When ordered CuGaTe0.5Se1.5 (space group C2) is calculated with r²SCAN, the effective electron mass at 11° to the a direction is 0.085 m_e, the electron effective mass me* along the b direction is 0.089 m_e and the me* at 11° from the ab-plane normal is 0.096 m_e.
We ran r²SCAN on Cu8ZnIn3 (space group R3m) and found that its Drude plasma frequency is 6.80 eV, its rms band velocity at the Fermi level is 9.06 ×10⁵ m/s, its bulk resistivity × electron mean free path is 10.1 ×10⁻¹⁶ Ω m², its minimum plasma energy ħω_p is 6.76 eV, its maximum plasma frequency is 6.88 eV and its product of bulk resistivity and mean free path (ρ0λ) along the optimal axis is 10.1 ×10⁻¹⁶ Ω m².
We ran r²SCAN on In2CuS4 (space group Imma) and found that its electric field gradient Vzz at Cu is -8.67 ×10²¹ V/m², its Cu quadrupolar asymmetry parameter ηQ is 0.02, its Cu quadrupolar coupling constant CQ (absolute value) is 46.1 MHz and its highest Cu NQR frequency is 23.1 MHz.
We ran r²SCAN with HSE06 band edges on a N substitutional on O (N_O) in chernovite (YAsO4) (optimal growth conditions for forming the defect) and found that its midgap formation energy is 3.38 eV.
When RhNi2Sb (space group P4/mmm) is calculated with r²SCAN, the N(EF) is 0.52 per eV per atom.
When Sr6Si2NF (space group Fm-3m) is calculated with HSE06 with spin–orbit coupling, the intrinsic conductivity per unit relaxation time (σ/τ) at T = 300 K is 0.0011 ×10¹⁸ per Ω m s, the intrinsic conductivity per unit relaxation time (σ/τ) at T = 600 K is 0.12 ×10¹⁸ per Ω m s and the intrinsic conductivity per unit relaxation time (σ/τ) at T = 900 K is 0.78 ×10¹⁸ per Ω m s.
We ran PET-OMAD-S (machine-learned potential) on Ga5P3Se3 (space group Pmm2) and found that its volume per atom is 22.0 Å3/atom.
We ran r²SCAN on Rb3ZnB5O10 (space group P21/c) and found that its energy above the hull (EAH) is 0.0 meV per atom, its atomization energy per atom is 5.76 eV atom⁻¹ and its ρ_calc is 3.21 g cm⁻³.
When the (110) surface plane of Bi2O6S (space group C2/c) (top layer O (out of 5 O), then O (out of OS), S (out of OS), 4 O (out of 5 O) and Bi, from the bulk band edges) is calculated with HSE, the surface ionisation energy is 8.29 eV.
When a vacancy on the N sublattice (V_N) in MgBa2C6O6N6 (space group R-3) is calculated with r²SCAN with HSE06 band edges (remark: further charges may be stable), the (0/+1) donor level above the valence band is 3.02 eV, the (0/+1) donor level below the conduction band is 2.68 eV, the (-1/0) acceptor level above the valence band is 4.09 eV and the (-1/0) acceptor level below the conduction band is 1.61 eV.
We ran HSE on diffusion of the Fe_Y-V_Y complex in Y2O3 (space group Ia-3) (bixbyite, q = -3, unpaired electrons: 5) and found that its migration energy (Em) for three-dimensional transport is 2.31 eV and its maximum E_saddle among steps that move the dopant is 2.10 eV.
We ran r²SCAN and HSE06 on CuCaF6 (space group P-1) and found that its frequency of the highest polar LO mode is 695 cm⁻¹.
When TiZn2Sr2N4 (space group P21/c) is calculated with r²SCAN, the ΔE vs. competing phases is 37 meV per atom and the atomization energy per atom is 4.29 eV atom⁻¹.
We ran PET-OMAD-S (machine-learned potential) on a Pb substitutional on Al (Pb_Al) (site 3 of 3) in Al6Ru (space group Cmcm) (substitution level 1/24) and found that its substitution energy E_sub is 1.75 eV.
We ran r²SCAN on MoScB4 (space group P6/mmm) and found that its imaginary part of the interband dielectric function at 3 eV is 12 and its imaginary part of the interband dielectric function at 5 eV is 10.
We ran r²SCAN on Ga2Ni3Sr (space group P6/mmm) and found that its volume per atom is 15.6 Å3/atom.
When Be2TeSe (space group P-4m2) is calculated with HSE, the theoretical min. direct gap is 2.62 eV, the theoretical band gap with SOC is 2.36 eV and the theoretical lowest direct bandgap including spin-orbit interaction is 2.36 eV.
When a P substitutional on Se (P_Se) in monoclinic As2Se3 (space group P21/c) (reduced coordinates (0.13, 0.62, 0.6), position 4e) is calculated with r²SCAN+rVV10 with HSE06 band edges (remark: further charges may be stable), the luminescence band width at 300 K for capture of an electron by the defect with charge 0 is 0.41 eV.
We ran r²SCAN+rVV10 on Ca3As2 (space group R-3c) and found that its pressure derivative of the band gap is 75.6 meV/GPa, its theoretical volume deformation potential of the band gap aV is -3.03 eV, its theoretical change in the smallest direct energy gap per unit volumetric strain is -3.03 eV and its K is 40.1 GPa.
When a neutral vacancy on the Zr sublattice (V_Zr) (next to 12 Co and 4 Zr) in Co8NbZr3 (space group Cm) (36 atoms per supercell, pure elements as reference) is calculated with r²SCAN, the defect formation enthalpy ΔHf is 1.49 eV.
We ran r²SCAN on amorphous Hf42Si24Zr23Al11 oxide (remark: a learned potential made the glass) and found that its static k value is 14.0.
When Nowotny–Juza MgLiAs is calculated with r²SCAN, the elastic stiffness constant C11 is 103 GPa, the elastic stiffness constant C12 is 24.4 GPa and the elastic stiffness constant C44 is 42.0 GPa.
When Co2Ga2Sn (space group P-3m1) is calculated with r²SCAN, the volume per atom is 14.9 Å3/atom.
We ran r²SCAN on YGaNpO6 (space group P-31c) and found that its energy above the hull (EAH) is 53 meV per atom, its atomization energy per atom is 6.12 eV atom⁻¹, its ρ_calc is 6.93 g cm⁻³ and its heat of formation with spin-orbit effects included is -3.002 eV atom⁻¹.
We ran HSE06+D3 on BaSiAs2 (space group I-42d) and found that its total magnetic moment per atom is 0.00 μB/atom.
When RhBaSi (space group P4/nmm) is calculated with r²SCAN+rVV10, the Ba quadrupolar asymmetry parameter ηQ is 0.00, the Rh quadrupolar asymmetry parameter ηQ is 0.00 and the Si quadrupolar asymmetry parameter ηQ is 0.00.
We ran GGA-PBEsol on Y2GeO5 (space group Cmc21) (+1% biaxial strain in the (001) plane) and found that its theoretical energy gap is 2.25 eV.
We ran r²SCAN on Mo3Nb4Ta (space group P4/mmm) and found that its modulus of rigidity is 63.9 GPa, its Young's modulus E is 174 GPa, its Poisson's ratio is 0.36, its ρ_calc is 10.3 g cm⁻³, its K is 213 GPa and its universal anisotropy factor AU is 0.90.
When CsRbGeSe2S (space group C2/m) is calculated with r²SCAN+rVV10, the effective mass of holes in the b direction is 1.2 m_e, the hole effective mass at 16 degrees from the crystallographic c direction is 3.4 m_e and the m* of holes at 16° from the normal to (100) is 6.3 m_e.
When CuCr3Ta2 (space group P63/mmc) is calculated with r²SCAN, the abs. cross section per particle volume (small sphere in water, 400–700 nm) is 10 μm²/μm³ and the abs. cross section per particle volume (small sphere in water, 700–1350 nm) is 3.6 μm²/μm³.
When Au2PtMg3Sc3 (space group P-62m) is calculated with r²SCAN, the electric field gradient Vzz at Sc is 0.92 ×10²¹ V/m², the Sc quadrupolar asymmetry parameter ηQ is 0.86, the Sc quadrupolar coupling constant CQ (absolute value) is 4.91 MHz, the highest Sc NQR frequency is 0.968 MHz, the electric field gradient Vzz at Mg is 0.83 ×10²¹ V/m² and the Mg quadrupolar asymmetry parameter ηQ is 0.16.
We ran r²SCAN on CdZn3SeTe3 (space group Pmm2) and found that its wavenumber of the lowest-lying optical phonon at the Brillouin zone centre (negative if imaginary) is 45.18 cm⁻¹, its average electronic part of the relative permittivity is 7.514 and its static refractive index n(0) averaged over directions is 2.741.